Computed values

According to MACE-MPA-0 (machine-learned potential), Au5Al (space group No. 59) (remark: without LO-TO splitting) has a highest zone-center phonon of 240 cm-1. At the r2SCAN+rVV10 with HSE06 band edges level, an YZn(111) contact on lead chloride (001) (remark: this method failed a lab check: a barrier's change between two metals on one substrate) shows an electron barrier of 0.847 eV and a hole barrier of 3.41 eV. According to r2SCAN+rVV10, Cs2LuScS4 (space group No. 164) has a mean Bader basin volume (Cs) of 33.0 Å³, a mean Bader basin volume (Lu) of 13.8 Å³, a mean Bader basin volume (Sc) of 10.6 Å³ and a mean Bader basin volume (S) of 30.1 Å³. According to r2SCAN meta-GGA, Pd2Te (space group No. 139) has a states at the Fermi level per eV per atom of its element (Pd 4d) of 0.33, a states at the Fermi level per eV per atom of its element (Te 5s) of 0.074 and a states at the Fermi level per eV per atom of its element (Te 5p) of 0.52. According to r2SCAN meta-GGA, Mg8Rh2Ag (space group Cmmm) has an electrons per atom (filled shells, Rh 4d) of 8.9, a band centre from the Fermi level (filled shells, Rh 4d) of -2.18 eV, an electrons per atom (filled shells, Ag 4d) of 9.9 and a band centre from the Fermi level (filled shells, Ag 4d) of -5.41 eV. At the r2SCAN+U level, Ca2MnIrO6 (space group No. 11) shows a site moments (Mn) of 3.36 μB and a site moments (Ir) of -0.75 μB. At the DFT (PBEsol) level, WFeB2 (space group No. 62) shows a density of states within about 0.4 eV of the Fermi level of 0.464 states/eV per atom. According to r2SCAN meta-GGA, Zr3TaRu4 (space group No. 47) has a permittivity at 633 nm (ε1) of 8.2 and a permittivity at 633 nm (ε2) of 22. According to DFT (PBEsol), MgAgCl3 (space group No. 162) ((11-20) plane strained biaxially by +2.4%, remaining dimensions unchanged) has a lowest optical phonon at the zone centre (negative if imaginary) of 38.63 cm⁻¹, a mean electronic relative permittivity of 3.419 and a long-wavelength refractive index (mean over directions) of 1.849. At the r2SCAN+rVV10 level, PtC10N2H8Br2Cl2 (space group No. 2) shows an energy above hull of 287 meV/atom, a cohesive energy of 4.78 eV/atom, a density of 3.05 g/cm³ and a formation energy with spin-orbit coupling of -0.091 eV/atom. At the r2SCAN meta-GGA level, Tl2TeSeO6F2 (space group No. 6) (remark: doubtful: two programs disagree under PBEsol) shows a mean distance from Te to its 3 nearest neighbours of 1.880 Å. At the r2SCAN meta-GGA level, calcium plumbate (space group No. 55) (at a temperature of 600 K) shows a frequency below which heat is carried in 100 nm grains (50%) of 91 cm-1 and a frequency below which heat is carried in 100 nm grains (90%) of 291 cm-1. According to r2SCAN meta-GGA, RuRh (space group Pmma) has a volume of 13.6 Å³/atom. At the r2SCAN meta-GGA level, Sr2LaAu2 (space group No. 127) shows a states at Fermi level with spin-orbit coupling of 0.85 per eV per atom. According to DFT (PBEsol), TcZn8Si7Sb16 (space group No. 82) has a density of 5.31 g/cm³, an energy above competing phases of 171 meV/atom and a states at Fermi level of 0.13 per eV per atom. At the r2SCAN meta-GGA level, Sr2CoZnN (100) (space group No. 123) (SrZn termination above SrCoN and, on the other side, SrCoN termination above SrZn) shows a mean surface energy of 0.70 J/m² and a mean tensile surface stress averaged over directions of 0.6 N/m.